Formula	Space group	Case	Theory	Remark	Specific surface energy [J/m2]
MgVF6	P-1	(101) surface, ending in F over 2 F	r²SCAN+U	-	0.32
PdMg₄Y (210) surface	Pmma	-	r²SCAN	-	1.06
ZnUO4	Pbcn	(010) surface	r²SCAN	-	0.91
VO₂ (100) surface	I4/m	15.0 Å slab	SevenNet-0 (machine-learned potential)	-	0.47
AlAg₂La₈ (010) surface	C2/m	7.7 Å slab	r²SCAN+SOC	doubtful: it includes the strain energy of another functional's geometry	0.85
MoW₉Ta₂ (101̄0) surface	P3̄m1	11.6 Å slab	r²SCAN+D3(BJ)-ATM	-	3.96
Zn6S5Se	P31m	(10-10) surface, 11.4 Å film	PBEsol	-	0.47
BiInTe	Pnma	(301) surface	r²SCAN+rVV10	perhaps lowered by a distortion	0.49
cubic perovskite NbBaO₃ (210) surface	Pm3̄m	-	r²SCAN	-	1.46
SrPb3OSe3	P4/mmm	(201) surface	r²SCAN+rVV10	perhaps lowered by a distortion	0.19
ZnAs2	P43212	(001) surface, 9.7 Å film	r²SCAN	-	0.44
Ni2PtSi6	C2/c	(001) surface, no spin	r²SCAN	-	0.99
SrGeN₂ (110) surface	I4̄2d	8.0 Å slab	PET-OMat-S (machine-learned potential)	-	0.96
π-phase Al₉FeMg₃Si₅ (101̄0) surface	-	terminated by Mg over Al	r²SCAN	-	1.00
BiAsO₄ (110) surface	I4₁/a	terminated by 2 O over BiAs	r²SCAN	-	0.90
Al₄GaAg₂ (112̄0) surface	R3̄m	6.0 Å slab	LDA	doubtful: it includes the strain energy of another functional's geometry	1.01